Computed values

Task: estimate the DFT (r2SCAN) result for La2Pd2In [P4/mbm].
Answer: total magnetic moment 0.00 μB/formula unit

Q: What does DFT (r2SCAN) give for Ca3N [R-3c] (remark: the magnetic order is undecided)?
A: The total magnetic moment is 0.77 μB/formula unit.

Q: What does hybrid DFT (HSE06) give for CrPd3Au [C2/c] (remark: not the ground state)?
A: The net moment is 4.02 μB/formula unit.

Task: estimate the DFT-PBEsol result for CrAu3 [I4/mmm].
Answer: magnetic moment per formula unit 0.00 μB

Task: estimate the DFT (r2SCAN) result for Ge5TeS9 [P-4].
Answer: net moment 0.00 μB/formula unit

Task: estimate the DFT (r2SCAN) result for Mg4B7F [P-3m1].
Answer: total magnetization per formula unit 0.00 μ_B

Task: estimate the r2SCAN+U result for InAl2TiO6 [R32].
Answer: total magnetic moment per formula unit 0.00 μB

Task: estimate the r2SCAN+D4 result for Sb2O3 [R3m].
Answer: net magnetic moment 0.00 μB per formula unit